First-principles data

- Ge3Si7 (space group No. 160), biaxially strained by +0.75% in the (0001) plane: LDA calculated direct band gap 0.917 eV
- BaGa2Se4 (barium gallium selenide) (space group No. 66): DD-r²SCANH calculated direct band gap 3.386 eV
- Ba4SSe3 (space group P4/mmm): HSEsol calculated direct band gap 2.746 eV
- AlNF (space group No. 12): rVV10 calculated direct band gap 0.966 eV
- spinel Ge3N4, ε_[111] = +3%, uniaxial: HSE06 calculated direct band gap 3.096 eV
- B3N2As (space group No. 119), ε_[110] = +2.25%, uniaxial: DD-r²SCANH calculated direct band gap 2.083 eV
- Si2H7NS (space group Cc), +0.75% biaxial strain in the (001) plane: HSE06 calculated direct band gap 4.062 eV
- SrTeF6 (space group Fm-3m), on the lattice of CaTeF6: DD-r²SCANH calculated direct band gap 8.197 eV